{"compound": "RhSn2", "space_group": "Cmce, #64", "method": "r2SCAN meta-GGA", "net magnetic moment [μB per formula unit]": 0.00}
{"compound": "HgZn3Te4", "space_group": "I-42m", "method": "r2SCAN+rVV10", "total spin moment [μB/formula unit]": 0.00}
{"compound": "chalcopyrite CuInSe2", "space_group": "I-42d", "method": "r2SCAN meta-GGA", "total magnetic moment per formula unit [μ_B]": 0.00}
{"compound": "(H3O)KSO4", "space_group": "Pna21, #33", "method": "r2SCAN+rVV10", "total spin moment [μB per formula unit]": 0.00}
{"compound": "Fe3Ni2", "space_group": "P4/mmm, #123", "method": "DFT (PBEsol)", "magnetic moment per formula unit [μB]": 8.63}
{"compound": "PtIBr", "space_group": "Pc, #7", "method": "r2SCAN+D4", "magnetic moment [μB/formula unit]": 0.00}
{"compound": "half-Heusler HfRhSb", "space_group": "F-43m, #216", "method": "r2SCAN meta-GGA", "magnetic moment [μB per formula unit]": 0.00}
{"compound": "In2(CN2)3", "space_group": "R-3c", "method": "HSE06 hybrid DFT", "total spin moment [μB per formula unit]": 0.00}
{"compound": "Hf6Fe16Si7", "space_group": "Fm-3m, #225", "method": "r2SCAN meta-GGA", "net moment [μB/formula unit]": 0.00}
{"compound": "Cs2TlBiAs2", "space_group": "Cmcm, #63", "method": "r2SCAN+rVV10", "net magnetic moment [μB/formula unit]": 0.00}
{"compound": "TaTiCo4Al2", "space_group": "P4/mmm, #123", "method": "DFT (PBEsol)", "magnetic moment [μB/formula unit]": 2.91}
{"compound": "Al3O4", "space_group": "C2/m", "method": "r2SCAN meta-GGA", "magnetic moment [μB per formula unit]": 0.00}
{"compound": "Na4IrO4", "space_group": "I4/m, #87", "method": "r2SCAN+rVV10", "net magnetic moment [μB per formula unit]": 0.00}
{"compound": "HgReO4", "space_group": "P-1", "method": "r2SCAN+rVV10", "total spin moment [μB per formula unit]": 0.00}
{"compound": "CrNiAs2Se6", "space_group": "C2, #5", "method": "rev-vdW-DF2", "remark": "another spin order may be lower", "magnetic moment per formula unit [μB]": 2.00}
{"compound": "Li2CuH3", "space_group": "Immm, #71", "method": "r2SCAN meta-GGA", "total magnetization [μB per formula unit]": 0.00}